Calculated properties

Task: estimate the r2SCAN meta-GGA result for LaAg2Al4 (space group Cmmm).
Answer: interband part of Im ε(ω) at a photon energy of 0.5 eV 87, interband part of Im ε(ω) at a photon energy of 0.75 eV 58, interband part of Im ε(ω) at a photon energy of 1 eV 39, interband part of Im ε(ω) at a photon energy of 1.25 eV 31, interband part of Im ε(ω) at a photon energy of 1.5 eV 29 and interband part of Im ε(ω) at a photon energy of 2 eV 20